DFT results

PBE+D3(BJ) predicts that orthorhombic Br2HfN2Zr (Pmm2) has a volume of the conventional unit cell of 127.0 Å³ and a number of formula units Z of 1.
LDA predicts that Ca2Al2Se5 (P-3m1) has a volume of the conventional unit cell of 221.4 Å³ and a number of atoms in the cell of 9.
revTPSS gives rhombohedral As2B5P2Sb (R3m) a volume of the conventional unit cell (hexagonal axes) of 410.7 Å³ and a number of formula units Z of 3.
PET-OMat-S (machine-learned potential) gives Sc2AuS (Cmcm) a volume of the conventional unit cell (16 atoms) of 310.3 Å³.
GGA-PBE predicts that orthorhombic ordered Ga0.5Al0.5N (Pmc2_1) has a volume of the conventional unit cell of 89.52 Å³ and a number of atoms in the cell of 8.
LDA predicts that orthorhombic GaTaO4 (gallium orthotantalate) (Cmmm) has a volume of the conventional unit cell of 127.7 Å³ and a number of atoms in the cell of 12.
GGA-PBEsol gives Ti2Al (Immm) a volume of the conventional unit cell of 96.55 Å³ and a number of atoms in the cell of 6.
MACE-MPA-0 (machine-learned potential) predicts that hexagonal CRb (P-62m) has a volume of the conventional unit cell of 327.7 Å³ and a number of formula units Z of 6.
r²SCAN gives orthorhombic ordered LiGa0.5Al0.5O2 (Pmn2_1) a volume of the conventional unit cell of 164.2 Å³ and a number of atoms in the cell of 16.
SevenNet-0 (machine-learned potential) predicts that monoclinic HfO6SiZr (P2) has a volume of the conventional unit cell (Z = 1) of 191.0 Å³.
GGA-PBEsol gives tetragonal ordered Hf0.75Zr0.25SiSe0.5S0.5 (I4mm) a volume of the conventional unit cell of 409.0 Å³ and a number of atoms in the cell of 24.
HSE gives tetragonal NNbO2Sr (I4cm) a volume of the conventional unit cell of 266.8 Å³, a number of formula units Z of 4 and a volume per atom of 13.34 Å³.
SevenNet-0 (machine-learned potential) predicts that AgSbZr2O6 (P4/mmm) has a volume of the conventional unit cell (Z = 1) of 140.2 Å³ and a volume per atom of 14.02 Å³.
SevenNet-0+D3(BJ) (machine-learned potential) gives monoclinic Cd2MgSe3 (C2/m) a volume of the conventional unit cell (Z = 4) of 526.2 Å³ and a volume per atom of 21.92 Å³.
PET-OMAD-S (machine-learned potential) gives cubic N4ScTi3 (Pm-3m) a volume of the conventional unit cell (Z = 1) of 77.22 Å³.
GGA-PBEsol predicts that tetragonal Au3Mg2Nb (P4/mmm) has a volume of the conventional unit cell of 102.7 Å³, a number of formula units Z of 1 and a volume per atom of 17.11 Å³.